{"formula": "neodymium titanium germanide (NdTiGe)", "sg": "P4/nmm, #129", "xc": "DFT (r2SCAN)", "electrons per atom (filled shells, Nd 5d)": 2.2, "band centre from the Fermi level (filled shells, Nd 5d) [eV]": -1.56, "electrons per atom (filled shells, Ti 3d)": 2.8, "band centre from the Fermi level (filled shells, Ti 3d) [eV]": -1.25, "electrons per atom (filled shells, Ge 4s)": 1.4, "band centre from the Fermi level (filled shells, Ge 4s) [eV]": -8.35}
{"formula": "InV3O9", "sg": "C2/c", "xc": "DFT (r2SCAN)", "electrons per atom (filled shells, O 2p)": 4.8, "band centre from the valence band top (filled shells, O 2p) [eV]": -1.91}
{"formula": "intermetallic Ca2CuAu4Ga3", "sg": "P-4m2, #115", "xc": "DFT (r2SCAN)", "electrons per atom (filled shells, Ga 4p)": 2.7, "band centre from the Fermi level (filled shells, Ga 4p) [eV]": -3.17}
{"formula": "Pb3Zn3PoO6(PO4)2", "sg": "P321, #150", "xc": "DFT (r2SCAN)", "electrons per atom (filled shells, Pb 6s)": 1.9, "band centre from the valence band top (filled shells, Pb 6s) [eV]": -4.94, "electrons per atom (filled shells, Pb 6p)": 0.8, "band centre from the valence band top (filled shells, Pb 6p) [eV]": -2.81, "electrons per atom (filled shells, Zn 3d)": 9.9, "band centre from the valence band top (filled shells, Zn 3d) [eV]": -3.94}
{"formula": "intermetallic La2IrSn4", "sg": "Amm2, #38", "xc": "DFT (r2SCAN)", "electrons per atom (filled shells, La 5d)": 2.2, "band centre from the Fermi level (filled shells, La 5d) [eV]": -2.11, "electrons per atom (filled shells, La 4f)": 0.2, "band centre from the Fermi level (filled shells, La 4f) [eV]": -1.38, "electrons per atom (filled shells, Ir 5d)": 8.2, "band centre from the Fermi level (filled shells, Ir 5d) [eV]": -2.70}
{"formula": "nickel gallium germanide (Ni7Ga2Ge2)", "sg": "P-6m2, #187", "xc": "DFT (r2SCAN)", "electrons per atom (filled shells, Ni 3d)": 8.9, "band centre from the Fermi level (filled shells, Ni 3d) [eV]": -2.02, "electrons per atom (filled shells, Ga 4s)": 1.3, "band centre from the Fermi level (filled shells, Ga 4s) [eV]": -7.11, "electrons per atom (filled shells, Ga 4p)": 2.4, "band centre from the Fermi level (filled shells, Ga 4p) [eV]": -3.78}
{"formula": "iron uranium sulfide (FeU2S5)", "sg": "C2/c, #15", "xc": "DFT (r2SCAN)", "electrons per atom (filled shells, Fe 3d)": 6.3, "band centre from the valence band top (filled shells, Fe 3d) [eV]": -3.47, "electrons per atom (filled shells, U 6d)": 2.3, "electrons per atom (filled shells, U 5f)": 2.9, "band centre from the valence band top (filled shells, U 5f) [eV]": -0.74, "electrons per atom (filled shells, S 3p)": 4.5}
{"formula": "calcium gold silicide (Ca2AuSi3)", "sg": "Fmmm, #69", "xc": "DFT (r2SCAN)", "electrons per atom (filled shells, Au 5d)": 9.6, "band centre from the Fermi level (filled shells, Au 5d) [eV]": -5.70, "electrons per atom (filled shells, Si 3p)": 3.5, "band centre from the Fermi level (filled shells, Si 3p) [eV]": -3.34}
{"formula": "intermetallic ScHf2Ru4Al", "sg": "R-3m, #166", "xc": "DFT (r2SCAN)", "electrons per atom (filled shells, Al 3p)": 2.1, "band centre from the Fermi level (filled shells, Al 3p) [eV]": -3.33}
{"formula": "beryllium zinc tin arsenide (BeZnSn2As4)", "sg": "I-4, #82", "xc": "DFT (r2SCAN)", "electrons per atom (filled shells, Zn 3d)": 10, "band centre from the valence band top (filled shells, Zn 3d) [eV]": -6.98, "electrons per atom (filled shells, Sn 5s)": 1.3, "band centre from the valence band top (filled shells, Sn 5s) [eV]": -7.96, "electrons per atom (filled shells, Sn 5p)": 2.2, "electrons per atom (filled shells, As 4s)": 1.6}
{"formula": "Li2Nb2OsIrGa2", "sg": "P-4m2, #115", "xc": "DFT (r2SCAN)", "electrons per atom (filled shells, Ga 4s)": 1.1, "band centre from the Fermi level (filled shells, Ga 4s) [eV]": -6.94, "electrons per atom (filled shells, Ga 4p)": 2.6, "band centre from the Fermi level (filled shells, Ga 4p) [eV]": -2.77}
{"formula": "Cs2Rb2P2O7", "sg": "C2/m", "xc": "DFT (r2SCAN)", "electrons per atom (filled shells, Cs 5p)": 5.9, "band centre from the valence band top (filled shells, Cs 5p) [eV]": -6.50, "electrons per atom (filled shells, Rb 4p)": 6.0, "band centre from the valence band top (filled shells, Rb 4p) [eV]": -9.36, "electrons per atom (filled shells, P 3p)": 1.1, "band centre from the valence band top (filled shells, P 3p) [eV]": -4.69}
{"formula": "intermetallic La5Rh2In", "sg": "I4/mcm, #140", "xc": "DFT (r2SCAN)", "electrons per atom (filled shells, In 5s)": 1.2, "band centre from the Fermi level (filled shells, In 5s) [eV]": -5.38, "electrons per atom (filled shells, In 5p)": 2.3, "band centre from the Fermi level (filled shells, In 5p) [eV]": -1.15}
{"formula": "hafnium iron cobalt silicide (HfFeCoSi2)", "sg": "I-4m2, #119", "xc": "DFT (r2SCAN)", "electrons per atom (filled shells, Si 3p)": 3.0, "band centre from the Fermi level (filled shells, Si 3p) [eV]": -4.19}
{"formula": "CsYGeCl6", "sg": "P312, #149", "xc": "r2SCAN+rVV10", "electrons per atom (filled shells, Cs 5p)": 6.0, "band centre from the valence band top (filled shells, Cs 5p) [eV]": -6.75, "electrons per atom (filled shells, Y 4d)": 1.6, "electrons per atom (filled shells, Ge 4s)": 2.0, "band centre from the valence band top (filled shells, Ge 4s) [eV]": -5.26, "electrons per atom (filled shells, Ge 4p)": 1.4}
{"formula": "potassium gadolinium oxide (KGdO2)", "sg": "R-3m, #166", "xc": "DFT (r2SCAN)", "electrons per atom (filled shells, O 2p)": 5.0, "band centre from the valence band top (filled shells, O 2p) [eV]": -1.26}